Calculated properties

r2SCAN run on In4 O9 Sr3 (space group R32, no. 155) finished: unit cell volume (hexagonal axes) = 708.3 Å³, number of formula units Z = 3
r2SCAN run on ScRh4Al6 (space group P-6m2) finished: cell volume (Z = 1) = 171.4 Å³
r2SCAN run on Br5 Ge1 Nb1 O1 (space group Cm, no. 8) finished: cell volume (16 atoms) = 500.0 Å³
PET-OMat-S (machine-learned potential) run on WSe2 (space group P42/mnm) finished: unit cell volume = 131.7 Å³, number of formula units Z = 2, volume per atom = 21.94 Å³